First-principles data

Crystal, Symmetry, Method, Remark, E_form [eV per atom]
Br6 Pu1 Rb1 Sr1, P-31c, r²SCAN+U, -, -2.14
In4Al3N2Sb5, R3m, hybrid DFT (HSE06), -, 0.11
Nb3Ti3Ge2Si, P-62m, DFT (r2SCAN), -, -0.67
Al1 Sn1 V6, Pm-3, DFT (r2SCAN), -, -0.15
Ge5 Ru3 Tm2, Ibam, DFT (r2SCAN), -, -0.66
Pu3Si2, P4/mbm, DFT (PBEsol), -, -0.53
Al1 Fe3 Si2, P4/mmm, hybrid DFT (HSE06), doubtful: it includes the strain energy of another functional's geometry, 0.00
Br6 In1 K2 Pu1, P2₁/c, r²SCAN+rVV10, -, -1.71
Pd1 S2 V1, R-3m, PET-OMat-S (machine-learned potential), -, -0.68
Mo1 N1 Sn1, P4/nmm, r²SCAN+rVV10, -, -0.03
C₈H₈N₂Se, P2₁/c, r²SCAN+rVV10, -, -0.04
P2 Pd4 Sb1 Sr1, P4/mmm, DFT (r2SCAN), -, -0.71
ordered In₀.₈Al₀.₂As, Cm, DFT (r2SCAN), -, -0.43
Au3 Pd4 Zn2, C2/m, DFT (r2SCAN), -, -0.30
Fe2 Pd7, Fmmm, DFT (r2SCAN), -, -0.16
B4 In1 P5, Imm2, OFR2, -, -0.20